{"formula": "Mg₂Rh₅SnP₂", "sg": "P4/mbm", "xc": "r2SCAN", "Drude plasma energy ħΩ_p [eV]": 4.18, "rms Fermi velocity ⟨v_F²⟩^(1/2) [×10⁵ m/s]": 5.37, "ρ_0 × λ [×10⁻¹⁶ Ω m²]": 17.1, "ω_p,min [eV]": 2.52, "largest principal plasma frequency [eV]": 6.31, "product of resistivity and electron mean free path along the most favourable axis [×10⁻¹⁶ Ω m²]": 8.03}
{"formula": "K4Cr3Cl10", "sg": "I4/mmm", "xc": "r2SCAN+U+rVV10", "Drude plasma energy ħΩ_p [eV]": 1.77, "rms Fermi velocity ⟨v_F²⟩^(1/2) [×10⁵ m/s]": 4.76, "ρ_0 × λ [×10⁻¹⁶ Ω m²]": 83.0, "ω_p,min [eV]": 0.14, "largest principal plasma frequency [eV]": 2.17, "product of resistivity and electron mean free path along the most favourable axis [×10⁻¹⁶ Ω m²]": 55.5}
{"formula": "SrSnBi", "sg": "Cm", "xc": "r2SCAN+rVV10", "Drude plasma energy ħΩ_p [eV]": 2.30, "rms Fermi velocity ⟨v_F²⟩^(1/2) [×10⁵ m/s]": 5.39, "ρ_0 × λ [×10⁻¹⁶ Ω m²]": 55.5, "ω_p,min [eV]": 1.22, "largest principal plasma frequency [eV]": 3.22, "product of resistivity and electron mean free path along the most favourable axis [×10⁻¹⁶ Ω m²]": 31.9}
{"formula": "La₃YNi₈", "sg": "R3m", "xc": "r2SCAN", "Drude plasma energy ħΩ_p [eV]": 3.03, "rms Fermi velocity ⟨v_F²⟩^(1/2) [×10⁵ m/s]": 3.50, "ρ_0 × λ [×10⁻¹⁶ Ω m²]": 19.5, "ω_p,min [eV]": 2.89, "largest principal plasma frequency [eV]": 3.09, "product of resistivity and electron mean free path along the most favourable axis [×10⁻¹⁶ Ω m²]": 18.8}
{"formula": "MgZnIn₂", "sg": "P4/mmm", "xc": "r2SCAN", "Drude plasma energy ħΩ_p [eV]": 9.97, "rms Fermi velocity ⟨v_F²⟩^(1/2) [×10⁵ m/s]": 15.5, "ρ_0 × λ [×10⁻¹⁶ Ω m²]": 7.79, "ω_p,min [eV]": 9.51, "largest principal plasma frequency [eV]": 10.19, "product of resistivity and electron mean free path along the most favourable axis [×10⁻¹⁶ Ω m²]": 7.47}
{"formula": "BaCu₂Al₃", "sg": "Cmcm", "xc": "r2SCAN", "Drude plasma energy ħΩ_p [eV]": 2.98, "rms Fermi velocity ⟨v_F²⟩^(1/2) [×10⁵ m/s]": 5.62, "ρ_0 × λ [×10⁻¹⁶ Ω m²]": 32.4, "ω_p,min [eV]": 1.89, "largest principal plasma frequency [eV]": 3.56, "product of resistivity and electron mean free path along the most favourable axis [×10⁻¹⁶ Ω m²]": 23.6}
{"formula": "TiV₈Mo₃", "sg": "P3m1", "xc": "r2SCAN", "Drude plasma energy ħΩ_p [eV]": 3.13, "rms Fermi velocity ⟨v_F²⟩^(1/2) [×10⁵ m/s]": 3.11, "ρ_0 × λ [×10⁻¹⁶ Ω m²]": 16.1, "ω_p,min [eV]": 2.07, "largest principal plasma frequency [eV]": 3.55, "product of resistivity and electron mean free path along the most favourable axis [×10⁻¹⁶ Ω m²]": 12.9}
{"formula": "CsCl-type PuAs", "xc": "r2SCAN", "Drude plasma energy ħΩ_p [eV]": 1.79, "rms Fermi velocity ⟨v_F²⟩^(1/2) [×10⁵ m/s]": 2.09, "ρ_0 × λ [×10⁻¹⁶ Ω m²]": 39.6}